Computed values

crystal & symmetry & case & theory & remark & result \\
\hline
CsF₆KMo & #163 & - & r2SCAN+U & - & mean Bader charge on cesium atoms 0.95 e; mean Bader charge on potassium atoms 0.91 e; mean Bader charge on molybdenum atoms 2.62 e; mean Bader charge on fluorine atoms -0.75 e \\
MnO₇P₂ & #176 & - & r2SCAN+U shifted to the HSE06 gap & - & energy at which direct absorption first reaches 1 per micrometre 3.81 eV; calculated absorption threshold measured from the band-gap energy 0.09 eV; energy at which direct absorption first reaches 10 per micrometre 3.89 eV; α at 589 nm (direct transitions only) 0.00 per μm; ideal solar cell efficiency for a 0.5 μm thick absorber with direct absorption only 0.2 % \\
Ca₆HfO₈ & #225 & substitutional aluminum on the hafnium site & HSE06 & - & (0/+) defect level above the top of the valence band 1.02 eV; (0/+) defect level below the bottom of the conduction band 4.83 eV; (-/0) defect level above the top of the valence band 1.04 eV; (-/0) defect level below the bottom of the conduction band 4.81 eV \\
CaNiSi₂(112̄0) slab & #194 & thickness t = 7.7 Å & SevenNet-0 (machine-learned potential) & - & γ_surf 0.8 J m⁻² \\
GaS₅Y₇ & #63 & - & r2SCAN & - & yttrium 4d occupation number per atom 2.1; gallium 4s occupation number per atom 1.2; occupied Ga 4s band center relative to the Fermi level -6.18 eV; gallium 4p occupation number per atom 2.6; occupied Ga 4p band center relative to the Fermi level -1.64 eV; sulfur 3p occupation number per atom 4.6 \\
Sr2LaBiAlO4 & P4/nmm & - & r2SCAN & - & difference in %R between polarizations (λ = 633 nm) 33 points; imaginary part of the interband dielectric function averaged over 800–2500 nm 0.0; mean absorption cross section per unit volume of a small sphere in water at wavelengths from 700 to 1350 nm 33.4 μm² per μm³; mean absorption cross section per unit volume of a small sphere in water at wavelengths from 400 to 700 nm 5.0 μm² per μm³ \\
Cd₃MgO₄ & #215 & substitutional nickel on the magnesium site & r2SCAN with HSE06 band edges & further charges may be stable & N_unpaired (q = +1) 3; N_unpaired (q = 0) 2 \\
ScTiTaO6 & P42nm & (100) surface, 4.7 Å film & LDA+U & - & surface ionization potential (IP) 7.9 eV \\
AlIrLu & #189 & -3.6% (0001) biaxial strain & HSE12s+SOC & - & DOS near EF (about ±0.2 eV) 0.568 states/eV per atom; mean in-plane normal stress in the tension-positive convention -4.707 GPa \\
AsMo₂P₂ & #8 & - & PBEsol & - & calculated electronic band gap 0.0 eV \\
wadeite-type O₉Rb₂Si₃Ti & - & 600 K & r2SCAN & - & lattice component of thermal conductivity (κl) 1.8 W/(m K); isotopically pure lattice thermal conductivity 1.8 W/(m K); polycrystalline lattice thermal conductivity (100 nm grain size) 1.7 W/(m K); lattice heat diffusivity 0.68 mm²/s; isochoric heat capacity per unit volume 2.65 MJ/(m³ K); heat-capacity-weighted phonon–phonon linewidth in per cent of frequency 5.2 \\
C₃Fe₂O₉ & #146 & - & r2SCAN+U & - & bulk modulus 58 GPa \\
Ba5Ge2Si & I4/mcm & - & r2SCAN & - & ρλ figure of merit along the worst transport axis 178 ×10⁻¹⁶ Ω m² \\
V2Co2Pd & P4/mbm & - & r2SCAN & - & nearest-neighbour V–Co distance 2.34 Å; nearest-neighbour Co–Pd distance 2.62 Å \\
CsAuF6 & R-3 & - & r2SCAN & - & elastic stiffness constant C15 -0.6 GPa \\
HfN₂Sc(101̄1) slab & #166 & a half-occupied layer of Sc termination above N & r2SCAN & - & workfunction 2.8 eV \\
C₃GeSi₃Sn & #8 & - & PBEsol & - & volume per atom 14 Å³ per atom \\
Ba₂CrNbO₆ & #225 & - & HSE06 & - & calculated smallest valence-to-conduction band separation at the same k-point 3.72 eV \\
CuI₄In & #82 & - & r2SCAN with spin–orbit coupling & - & SOC-induced split-off energy of the valence band 0.41 eV; spin-splitting energy ΔE (VB) 0.00 meV; k-linear spin-splitting coefficient of the valence band 0.11 eV Å; CB spin splitting 0.00 meV; conduction band spin splitting parameter αc 0.18 eV Å \\
Al₄FePd₃ & #123 & - & r2SCAN & - & formation enthalpy -0.7 eV/atom \\
CdKN₃O₆ & #146 & - & r2SCAN & signs depend on the cell's orientation & nonlinear optical coefficient d33 -7.63 pm/V; nonlinear optical coefficient d31 -2.95 pm/V; nonlinear optical coefficient d22 -0.28 pm/V; nonlinear optical coefficient d11 0.22 pm/V \\
In4GaPAs4 & Cm & - & HSE06 & - & calculated direct gap Eg,dir 0.645 eV \\
Zr2VGa2 & P4/mbm & - & r2SCAN & - & electronic density of states at the Fermi level N(EF) 0.27 per eV per atom \\
K₃O₉PaTa₂ & #164 & - & r2SCAN & - & Pa-site Vzz -11.2 ×10²¹ V/m²; EFG asymmetry parameter η at the Pa site 0.00; Ta-site Vzz 1.69 ×10²¹ V/m²; EFG asymmetry parameter η at the Ta site 0.00; Ta quadrupolar coupling magnitude 130 MHz; max. NQR freq. (Ta) 27.8 MHz \\
AlO₈RbS₂ & #12 & - & r2SCAN & - & Rb-site Vzz -2.83 ×10²¹ V/m²; EFG asymmetry parameter η at the Rb site 0.55; Rb quadrupolar coupling magnitude 9.12 MHz; max. NQR freq. (Rb) 4.79 MHz; Al-site Vzz 0.46 ×10²¹ V/m²; EFG asymmetry parameter η at the Al site 0.28 \\
La2Rh4SnAs3 & P-4m2 & - & r2SCAN & - & ρλ figure of merit along the worst transport axis 23.0 ×10⁻¹⁶ Ω m² \\
Hf3TiC2S2 & P3m1 & - & r2SCAN & - & volume per atom 14 Å³ per atom \\
InGaZnO4 & P2/m & Al on Zn's site next to Hf on In's site, an ordered alloy & HSE06 & - & pairing energy (positive means attraction) for p-type limit, EF = Ev -0.19 eV; pairing energy (positive means attraction) for EF = Ev + Eg/2 -0.19 eV; pairing energy (positive means attraction) for n-type limit, EF = Ec -0.19 eV; pairing energy (positive means attraction) for neutral pair from neutral constituents -0.19 eV \\
CoGaV & #189 & - & r2SCAN & - & 3d-projected local density of states at the Fermi level per eV per vanadium atom 0.60; 3d-projected local density of states at the Fermi level per eV per cobalt atom 0.44; 4s-projected local density of states at the Fermi level per eV per gallium atom 0.005; 4p-projected local density of states at the Fermi level per eV per gallium atom 0.11 \\
AsHgS₂ & #5 & - & r2SCAN with spin–orbit coupling & - & spin-splitting energy ΔE (VB) 12 meV; CB spin splitting 2 meV; conduction band spin splitting parameter αc 0.10 eV Å \\
LaO₈V₂Y & #119 & - & WC & doubtful: it includes the strain energy of another functional's geometry & formation enthalpy -3.0 eV/atom \\
MgSO3 & P21/c & - & r2SCAN & - & sulfur 3p occupation number per atom 2.1; band center ε_3p − E_VBM of occupied S states -5.31 eV; oxygen 2p occupation number per atom 5.0; band center ε_2p − E_VBM of occupied O states -3.68 eV \\